* C8H8O2 in P2_1/c, N substituting for O, site 4e at 0.24 0.72 0.47: r2SCAN+rVV10 with HSE06 band edges zero phonon line (hole capture at charge -1) 2.06 eV, relaxation energy (hole capture at charge -1) 0.76 eV, mean phonon energy (hole capture at charge -1) 57 meV, classical barrier to nonradiative capture (hole capture at charge -1) 0.56 eV, emission peak if radiative (hole capture at charge -1) 1.30 eV, emission width at 300 K (hole capture at charge -1) 0.55 eV
* monoclinic WO3 in P2_1/c, O monovacancy, site 4e at 0.22 0.04 0.51: DD-RSH-CAM (remark: further charges may be stable) zero phonon line (hole capture at charge +1) 3.23 eV, relaxation energy (hole capture at charge +1) 0.46 eV, mean phonon energy (hole capture at charge +1) 105 meV, classical barrier to nonradiative capture (hole capture at charge +1) 4.20 eV, emission peak if radiative (hole capture at charge +1) 2.77 eV, emission width at 300 K (hole capture at charge +1) 0.53 eV
* Cd2ZnTe2Se in Cmc2_1, F substituting for Se: r2SCAN+rVV10 with HSE06 band edges zero phonon line (electron capture at charge 0) 0.93 eV, relaxation energy (electron capture at charge 0) 1.30 eV
* C15H10CdO6 in P2/c, S substituting for O, site 4g at 0.15 0.13 0.43: r2SCAN+rVV10 with HSE06 band edges zero phonon line (electron capture at charge +1) 2.68 eV, relaxation energy (electron capture at charge +1) 0.82 eV, mean phonon energy (electron capture at charge +1) 84 meV, classical barrier to nonradiative capture (electron capture at charge +1) 1.07 eV, emission peak if radiative (electron capture at charge +1) 1.86 eV, emission width at 300 K (electron capture at charge +1) 0.64 eV
* monoclinic Ga2O3, O interstitial: r2SCAN with HSE06 band edges zero phonon line (electron capture at charge +1) 2.82 eV, relaxation energy (electron capture at charge +1) 1.50 eV, mean phonon energy (electron capture at charge +1) 61 meV, lower bound on the Huang Rhys factor (electron capture at charge +1) 24.8, classical barrier to nonradiative capture (electron capture at charge +1) 0.29 eV, emission peak if radiative (electron capture at charge +1) 1.32 eV
* rhombohedral LaGaO3 in R-3c, N on O's site: r2SCAN with HSE06 band edges zero phonon line (electron capture at charge 0) 3.52 eV, relaxation energy (electron capture at charge 0) 0.96 eV, mean phonon energy (electron capture at charge 0) 52 meV, lower bound on the Huang Rhys factor (electron capture at charge 0) 18.7, emission peak if radiative (electron capture at charge 0) 2.56 eV
* Cs2RbInP2 in Ibam, Rb monovacancy: r2SCAN+rVV10 with HSE06 band edges zero phonon line (electron capture at charge 0) 1.05 eV, relaxation energy (electron capture at charge 0) 0.26 eV, mean phonon energy (electron capture at charge 0) 14 meV, lower bound on the Huang Rhys factor (electron capture at charge 0) 17.9, classical barrier to nonradiative capture (electron capture at charge 0) 0.62 eV, emission peak if radiative (electron capture at charge 0) 0.79 eV
* AlN, Hf substituting for Al: DD-RSH-CAM (remark: further charges may be stable) zero phonon line (hole capture at charge 0) 5.62 eV, relaxation energy (hole capture at charge 0) 1.00 eV, mean phonon energy (hole capture at charge 0) 74 meV, lower bound on the Huang Rhys factor (hole capture at charge 0) 13.4, classical barrier to nonradiative capture (hole capture at charge 0) 5.37 eV, emission peak if radiative (hole capture at charge 0) 4.63 eV
* YAP (YAlO3), Mg substituting for Y: r2SCAN with HSE06 band edges zero phonon line (electron capture at charge 0) 6.24 eV, relaxation energy (electron capture at charge 0) 1.29 eV, mean phonon energy (electron capture at charge 0) 61 meV, lower bound on the Huang Rhys factor (electron capture at charge 0) 21.2, classical barrier to nonradiative capture (electron capture at charge 0) 4.74 eV, emission peak if radiative (electron capture at charge 0) 4.95 eV
* Ba2Cu2Cd2S5 in C2/m, H in an interstitial position: r2SCAN with HSE06 band edges zero phonon line (electron capture at charge 0) 1.13 eV, relaxation energy (electron capture at charge 0) 0.44 eV, mean phonon energy (electron capture at charge 0) 23 meV, lower bound on the Huang Rhys factor (electron capture at charge 0) 18.9, classical barrier to nonradiative capture (electron capture at charge 0) 0.27 eV, emission peak if radiative (electron capture at charge 0) 0.69 eV
* ordered Mg0.25Cd0.75Te in Amm2, Te-on-Cd antisite, site 2a at 0 0 0.5: r2SCAN+rVV10 with HSE06 band edges zero phonon line (electron capture at charge +1) 1.36 eV, relaxation energy (electron capture at charge +1) 0.48 eV, mean phonon energy (electron capture at charge +1) 15 meV, lower bound on the Huang Rhys factor (electron capture at charge +1) 32.5, classical barrier to nonradiative capture (electron capture at charge +1) 0.41 eV, emission peak if radiative (electron capture at charge +1) 0.88 eV
* cubic double perovskite Ba2ScTaO6, N substituting for O: r2SCAN with HSE06 band edges zero phonon line (electron capture at charge 0) 2.82 eV
* ordered CdSe0.25S0.75 in Pmn2_1, N substituting for S, site 2a at 0 0.83 0.11: r2SCAN+rVV10 with HSE06 band edges zero phonon line (electron capture at charge 0) 1.43 eV, relaxation energy (electron capture at charge 0) 0.30 eV, mean phonon energy (electron capture at charge 0) 24 meV, lower bound on the Huang Rhys factor (electron capture at charge 0) 12.6, classical barrier to nonradiative capture (electron capture at charge 0) 1.03 eV, emission peak if radiative (electron capture at charge 0) 1.12 eV
* AlSb, Sn substituting for Sb: DFT-HSE06 (remark: further charges may be stable) zero phonon line (electron capture at charge 0) 1.47 eV, relaxation energy (electron capture at charge 0) 0.20 eV, mean phonon energy (electron capture at charge 0) 35 meV, lower bound on the Huang Rhys factor (electron capture at charge 0) 5.7, classical barrier to nonradiative capture (electron capture at charge 0) 2.01 eV, emission peak if radiative (electron capture at charge 0) 1.27 eV
* ordered Mg0.5Zn0.5Se in Pmn2_1, Se monovacancy, site 2a at 0 0.43 0.13: r2SCAN+rVV10 with HSE06 band edges (remark: further charges may be stable) zero phonon line (electron capture at charge +1) 1.78 eV, relaxation energy (electron capture at charge +1) 1.29 eV, mean phonon energy (electron capture at charge +1) 12 meV, lower bound on the Huang Rhys factor (electron capture at charge +1) 104.9, classical barrier to nonradiative capture (electron capture at charge +1) 0.05 eV
* InAl2P3 in Cc, P monovacancy, site 4a at 0.14 0.09 0.39: r2SCAN with HSE06 band edges zero phonon line (hole capture at charge 0) 1.43 eV, relaxation energy (hole capture at charge 0) 0.39 eV, mean phonon energy (hole capture at charge 0) 24 meV, lower bound on the Huang Rhys factor (hole capture at charge 0) 16.6, classical barrier to nonradiative capture (hole capture at charge 0) 0.69 eV, emission peak if radiative (hole capture at charge 0) 1.04 eV
* BiCuOSe in P4/nmm, Cu-on-Bi antisite: r2SCAN with HSE06 band edges (remark: further charges may be stable) zero phonon line (hole capture at charge -2) 0.76 eV, relaxation energy (hole capture at charge -2) 0.24 eV, emission peak if radiative (hole capture at charge -2) 0.52 eV
* beta-Ge3N4 in P63/m, N vacancy, site 6h at 0.33 0.3 0.25: r2SCAN with HSE06 band edges zero phonon line (hole capture at charge 0) 2.33 eV, relaxation energy (hole capture at charge 0) 1.17 eV, mean phonon energy (hole capture at charge 0) 39 meV, classical barrier to nonradiative capture (hole capture at charge 0) 0.29 eV, emission peak if radiative (hole capture at charge 0) 1.16 eV, emission width at 300 K (hole capture at charge 0) 0.63 eV
* Tb3WO6(BO3) in P63, F on O's site, site 6c at 0.2 0.73 0.67: r2SCAN with HSE06 band edges (remark: further charges may be stable) zero phonon line (hole capture at charge 0) 3.59 eV, relaxation energy (hole capture at charge 0) 0.93 eV, mean phonon energy (hole capture at charge 0) 78 meV, lower bound on the Huang Rhys factor (hole capture at charge 0) 11.9, classical barrier to nonradiative capture (hole capture at charge 0) 1.90 eV, emission peak if radiative (hole capture at charge 0) 2.66 eV
* double perovskite Ca2ScSbO6, F substituting for O, site 4e at 0.16 0.03 0.26: r2SCAN with HSE06 band edges zero phonon line (hole capture at charge -1) 4.03 eV, relaxation energy (hole capture at charge -1) 1.33 eV, mean phonon energy (hole capture at charge -1) 66 meV, lower bound on the Huang Rhys factor (hole capture at charge -1) 20.0, classical barrier to nonradiative capture (hole capture at charge -1) 1.38 eV, emission peak if radiative (hole capture at charge -1) 2.70 eV
* α-ZnAl2S4, Al monovacancy: r2SCAN with HSE06 band edges (remark: further charges may be stable) zero phonon line (hole capture at charge 0) 1.72 eV, relaxation energy (hole capture at charge 0) 1.40 eV, mean phonon energy (hole capture at charge 0) 8 meV, lower bound on the Huang Rhys factor (hole capture at charge 0) 185.5, classical barrier to nonradiative capture (hole capture at charge 0) 0.02 eV
* Ta2Pd3Se8 in Pbam, Pd-on-Ta antisite: r2SCAN with HSE06 band edges zero phonon line (electron capture at charge +1) 0.71 eV, relaxation energy (electron capture at charge +1) 0.08 eV, emission peak if radiative (electron capture at charge +1) 0.63 eV, emission width at 300 K (electron capture at charge +1) 0.15 eV
* Ca2Hf7O16 in R-3, vanadium substituting for Hf, site 3a at 0 0 0: r2SCAN with HSE06 band edges (remark: further charges may be stable) zero phonon line (hole capture at charge -1) 3.23 eV, relaxation energy (hole capture at charge -1) 0.96 eV, mean phonon energy (hole capture at charge -1) 77 meV, lower bound on the Huang Rhys factor (hole capture at charge -1) 12.6, classical barrier to nonradiative capture (hole capture at charge -1) 1.34 eV, emission peak if radiative (hole capture at charge -1) 2.27 eV
* monoclinic Y2O3 in C2/m, C on O's site, site 2a at 0 0 0: r2SCAN with HSE06 band edges zero phonon line (hole capture at charge -1) 2.92 eV, relaxation energy (hole capture at charge -1) 0.91 eV, mean phonon energy (hole capture at charge -1) 49 meV, lower bound on the Huang Rhys factor (hole capture at charge -1) 18.5, classical barrier to nonradiative capture (hole capture at charge -1) 1.10 eV, emission peak if radiative (hole capture at charge -1) 2.01 eV